Calculations on Cs₂TlLuF₆ in Fm3̄m, #225 with DFT (r2SCAN) yield a magnetic moment of 0.00 μB per formula unit.
With hybrid DFT (HSE06), we obtain for FeMoO₃ in C2/m, #12 a net moment of 2.0 μB/formula unit.
Calculations on Mg4(BH4)(BO3)2F in P2 with r2SCAN+rVV10 yield a magnetic moment of 0.00 μB/formula unit.
With DFT (r2SCAN), we obtain for BaCa₂ in P3̄m1, #164 a magnetic moment per formula unit of 0.05 μB.
With DFT (r2SCAN), we obtain for TlBi in Pm3̄m, #221 a net moment of 0.00 μB/formula unit.
With DFT (r2SCAN), we obtain for Cs₂B₃C₁₅ in P6₃/mmc, #194 a magnetic moment of 0.00 μB/formula unit.
With r2SCAN+rVV10, we obtain for Nd₂ThN₃ in Immm, #71 (remark: 4f moments left out) a total magnetic moment of 0.00 μB/formula unit.
Calculations on Ti₃IrCo₂ in P4/mmm, #123 with DFT-LDA yield a net moment of 0.00 μB/formula unit.
With DFT (r2SCAN), we obtain for KGa₂Mo₆N₉ in P6̄m2, #187 a total spin moment per formula unit of 0.00 μB.
With DFT (r2SCAN), we obtain for LiCdP in Pnma, #62 a magnetic moment per formula unit of 0.00 μB.
With PBEsol+SOC, we obtain for TiCo₄Cu in F4̄3m, #216 (remark: doubtful) a net magnetic moment of 3.70 μB/formula unit.
With r2SCAN+rVV10, we obtain for Os₂Si in P3̄m1, #164 a total spin moment of 0.00 μB/formula unit.